| crystal | symmetry | system | functional | remark | result |
|---|---|---|---|---|---|
| BaAl2Si3O4N4 | Cmc21 | (110) slab, top layer Ba, then N, from the bulk band edges | hybrid DFT (HSE06) | - | surface ionization energy 5.44 eV |
| cubic BAs | - | (110) slab, top layer BAs, then BAs, from the bulk band edges | DFT (r2SCAN) | - | surface ionization energy 5.20 eV |
| Ba2NH | R-3m | (10-11) slab, top layer a half-occupied layer of H, then Ba, from the bulk band edges | DFT (r2SCAN) | - | surface ionization energy 2.11 eV |
| CaSnTeO6 | P-31c | (10-10) surface, ending in Sn (out of SnTe) over 2 O, 2 O, Te (out of SnTe) and 2 O, from the bulk band edges | DFT (r2SCAN) | - | surface ionization energy 5.55 eV |
| ScIn(PO4)2 | I-4m2 | (310) slab, top layer O (out of InPO2), then O, O, ScP and O, from the bulk band edges | hybrid DFT (HSE06) | - | surface ionization energy 9.35 eV |
| MgCrO4 | C2/m | (110) slab, top layer a half-occupied layer of O, then a half-occupied layer of O and Cr, from the bulk band edges | DFT (r2SCAN) | - | surface ionization energy 8.65 eV |
| Sr5W3O14 | Cc | (001) slab, top layer Sr, then Sr and O, from the bulk band edges | DFT (r2SCAN) | - | surface ionization energy 3.50 eV |
| half-Heusler ScPtSb | F-43m | (100) slab, top layer Pt, then ScSb, from the bulk band edges | DFT (r2SCAN) | - | surface ionization energy 4.26 eV |
| monoclinic double perovskite Sr2NiTeO6 | - | (001) slab, top layer a half-occupied layer of Ni, then O, from the bulk band edges | r2SCAN+U | - | surface ionization energy 5.24 eV |
| Ca3WO6 | P21/c | (010) surface | DFT (r2SCAN) | - | surface ionization energy 6.03 eV |
| Tl2Te3 | C2/c | (001) surface, ending in half a plane of Te over Te and Tl, from the bulk band edges | r2SCAN+rVV10 | - | surface ionization energy 4.81 eV |
| AgPtAsS2 | Cmc21 | (001) slab, top layer S, then S and AgPt, from the bulk band edges | hybrid DFT (HSE06) | - | surface ionization energy 6.12 eV |
| NaC | Immm | (010) surface, 13.5 Å film | DFT (r2SCAN) | - | surface ionization energy 5.39 eV |
| Sr(VO)2(AsO4)2 | P212121 | (011) slab, top layer OAs (out of OAs2), then 2 O (out of O5As) and OAs, from the bulk band edges | r2SCAN+U | - | surface ionization energy 6.73 eV |
| Tl2HgSe2 | Pbam | (010) surface, 17.1 Å film | DFT (r2SCAN) | - | surface ionization energy 5.28 eV |
| SnZnSe2 | - | two-dimensional crystal, isotropic in-plane strain of +1.2% | PBEsol+D3(BJ) | doubtful | ionization energy 5.26 eV |
| FeVMoO7 | P-1 | (010) surface, ending in O over FeO4, from the bulk band edges | r2SCAN+U | - | surface ionization energy 7.83 eV |
| Ge2V3S6 | R-3 | (10-11) slab | DFT (r2SCAN) | - | surface ionization energy 4.91 eV |
| Bi3TaO7 | C2221 | (001) slab, top layer Bi2O3, then O, from the bulk band edges | DFT (r2SCAN) | - | surface ionization energy 4.80 eV |
| BaNb2O6 | Pbam | (010) slab, top layer a half-occupied layer of Ba, then O, from the bulk band edges | DFT (r2SCAN) | - | surface ionization energy 5.82 eV |
| α-BaCr2O7 | - | (010) slab, top layer 2 O, then 2 O and Cr2O2, from the bulk band edges | hybrid DFT (HSE06) | - | surface ionization energy 9.33 eV |
| YMnAsTe | Pmmn | (001) slab | r2SCAN+rVV10 | - | surface ionization energy 5.56 eV |
| Bi3AsS3 | P21/m | (001) slab | r2SCAN+rVV10 | - | surface ionization energy 5.22 eV |
| Ag2CdSiTe4 | I-42m | (112) slab, top layer Te, then Ag2CdSi, from the bulk band edges | hybrid DFT (HSE06) | - | surface ionization energy 6.13 eV |
| Ca2SnO2S2 | C2/m | (111) surface, ending in O over S, from the bulk band edges | hybrid DFT (HSE06) | - | surface ionization energy 5.82 eV |
| Sr3Al2O6 | I4/mmm | (101) slab, thickness t = 7.4 Å | DFT-PBEsol | - | surface ionization energy 4.65 eV |
| AgBS2 | I-42d | (103) slab, top layer Ag, then S, from the bulk band edges | DFT (r2SCAN) | - | surface ionization energy 5.65 eV |
| Sr2ZnPAs | P21/m | (100) slab, thickness t = 21.1 Å | hybrid DFT (HSE06) | - | surface ionization energy 3.36 eV |
| vacancy-ordered double perovskite Cs2SnBr6 | - | (111) slab | r2SCAN+rVV10 | - | surface ionization energy 6.52 eV |
| FrK2H3 | P-3m1 | (11-20) slab, thickness t = 4.1 Å | DFT-PBEsol | - | surface ionization energy 3.38 eV |
| CuAlTeS | Cc | (11-1) slab, top layer Cu, then S, from the bulk band edges | hybrid DFT (HSE06) | - | surface ionization energy 5.69 eV |
| ordered Ga0.6Al0.4Sb | C2 | (100) slab, thickness t = 19.4 Å | rev-vdW-DF2 | - | surface ionization energy 5.01 eV |